At the DFT (PBEsol) level, AuCu3-type YIn3 (under an applied pressure of 8 GPa) (remark: doubtful) shows a mean Fermi velocity ⟨vF⟩ of 6.683 10⁵ m/s. At the DFT (PBEsol) level, NiAgCu2 [I4/mmm] shows a mean Fermi velocity ⟨vF⟩ of 5.715 10⁵ m/s, a modulus of rigidity (Hill average) of 52.47 GPa, a Hill-averaged Young's modulus of 142.4 GPa, an elastic tensor component C11 of 204.1 GPa, an elastic tensor component C12 of 142.3 GPa and an elastic tensor component C13 of 150.9 GPa. According to DFT (PBE), D022 VAl3 [I4/mmm] (-2.4% uniaxial strain along [110], other dimensions held) has a mean Fermi velocity ⟨vF⟩ of 2.184 10⁵ m/s, an elastic strain energy of 8.337 meV per atom and a uniaxial normal stress (compression negative) of -7.894 GPa. At the DFT (PBE) level, B2 MgSc [Pm-3m] (remark: doubtful) shows a mean Fermi velocity ⟨vF⟩ of 3.159 10⁵ m/s. At the AM05 level, epsilon-titanium hydride (under an applied pressure of 9 GPa) (remark: doubtful) shows a mean Fermi velocity ⟨vF⟩ of 2.810 10⁵ m/s. According to r2SCAN meta-GGA, WNb [Pm-3m] (remark: doubtful) has a mean Fermi velocity ⟨vF⟩ of 7.907 10⁵ m/s. At the DFT (PBEsol) level, B2 cobalt aluminide [Pm-3m] (remark: doubtful) shows a mean Fermi velocity ⟨vF⟩ of 2.944 10⁵ m/s. At the r2SCAN meta-GGA level, AuCu3-type LaPd3 (-1.2% isotropic strain within the (001) plane) shows a mean Fermi velocity ⟨vF⟩ of 7.859 10⁵ m/s, a direction-averaged Drude plasma frequency of 4.635 eV, an unscreened plasma energy in the basal plane of 4.615 eV, a Drude plasma frequency for light polarized along c of 4.675 eV, a direction-averaged ρλ of 18.84 10⁻¹⁶ Ω m² and a ρλ perpendicular to the c-axis of 19.01 10⁻¹⁶ Ω m². According to r2SCAN+D3(BJ), LaPb3 [Pm-3m] (under an applied pressure of 4 GPa) (remark: doubtful) has a mean Fermi velocity ⟨vF⟩ of 5.778 10⁵ m/s. According to DFT (PBEsol), In2NSb [R3m] (remark: doubtful) has a mean Fermi velocity ⟨vF⟩ of 4.989 10⁵ m/s. At the r2SCAN meta-GGA level, L12 Pt3Cu [Pm-3m] shows a mean Fermi velocity ⟨vF⟩ of 4.191 10⁵ m/s. According to DFT (PBE), ordered W0.25Mo0.75 [P4/mmm] has a mean Fermi velocity ⟨vF⟩ of 4.717 10⁵ m/s. According to DFT-LDA, AgAl3 [Cmmm] (remark: doubtful) has a mean Fermi velocity ⟨vF⟩ of 10.66 10⁵ m/s. At the DFT (PBEsol) level, CsCl-type IrAl shows a mean Fermi velocity ⟨vF⟩ of 3.929 10⁵ m/s, a modulus of rigidity (Hill average) of 100.5 GPa, a Hill-averaged Young's modulus of 265.6 GPa, an elastic tensor component C11 of 331.5 GPa, an elastic tensor component C12 of 208.0 GPa and an elastic tensor component C44 of 139.2 GPa. At the DFT (PBE) level, α-magnesium (remark: doubtful) shows a mean Fermi velocity ⟨vF⟩ of 9.236 10⁵ m/s. According to DFT-LDA, RuIr [P-6m2] (on the lattice of LiIr) (remark: doubtful) has a mean Fermi velocity ⟨vF⟩ of 6.061 10⁵ m/s. At the revPBE level, B11 TiAg [P4/nmm] (remark: doubtful) shows a mean Fermi velocity ⟨vF⟩ of 2.719 10⁵ m/s. At the DFT-LDA level, TaNbN2 [P4/mmm] (on the lattice of TaNbC2) (remark: doubtful) shows a mean Fermi velocity ⟨vF⟩ of 8.075 10⁵ m/s. At the RPBE+SOC level, vanadium nitride (VN) [P-6m2] (constrained to the TaN lattice) shows a mean Fermi velocity ⟨vF⟩ of 1.932 10⁵ m/s. At the DFT (PBE) level, Au2SnIn [P3m1] shows a mean Fermi velocity ⟨vF⟩ of 10.08 10⁵ m/s. According to DFT (PBE), BiIn2 [Fm-3m] (constrained to the AuIn2 lattice) has a mean Fermi velocity ⟨vF⟩ of 7.608 10⁵ m/s. At the DFT (PBE) level, CsCl-type TaMo (constrained to the WMo lattice) (remark: doubtful) shows a mean Fermi velocity ⟨vF⟩ of 8.427 10⁵ m/s. At the r2SCAN meta-GGA level, hcp lanthanum [P63/mmc] (under an applied pressure of 2 GPa) (remark: doubtful) shows a mean Fermi velocity ⟨vF⟩ of 3.472 10⁵ m/s. According to r2SCAN meta-GGA, α-titanium [P63/mmc] (-3.6% biaxial strain parallel to (0001), zero out-of-plane strain) (remark: doubtful) has a mean Fermi velocity ⟨vF⟩ of 3.034 10⁵ m/s.